Calculated properties

Within DFT-r2SCAN, a neutral vacant scandium site (Va$_{Sc}$) in tetragonal Y$_{3}$ScIr$_{4}$ (space group P4/mmm, #123) (32-atom supercell, elemental reference states) (remark: doubtful) is found to have a formation enthalpy of 4.89 eV.
tetragonal Ag$_{2}$BaGeS$_{4}$ (001)/4H SiC (10$\bar{1}$0) was studied in r2SCAN+rVV10, where its work of separation equals 1.37 J/m^2, its shortest interatomic distance across the interface equals 1.89 Å and its interfacial dipole shift equals 0.517 eV.
titanite-type CaGe$_{2}$O$_{5}$ (space group C2/c, #15) was studied in r2SCAN shifted to the HSE06 gap, where its photon energy at which the direct absorption coefficient reaches 1 μm⁻¹ equals 5.06 eV, its theoretical absorption onset relative to the band gap equals 0.43 eV, its photon energy at which the direct absorption coefficient reaches 10 μm⁻¹ equals 5.97 eV, its 589 nm absorption coefficient due to k-conserving transitions equals 0.00 per μm and its ideal solar conversion efficiency of a 0.5 micron thick PV cell without phonon-assisted absorption equals 0.0 %.
Within DFT-r2SCAN, a neutral vacant gallium site (Va$_{Ga}$) (site 3 of 3) in orthorhombic Hf$_{4}$PtGa$_{3}$ (space group Pmm2, #25) (32-atom supercell, elemental reference states) is found to have a formation enthalpy of 2.94 eV.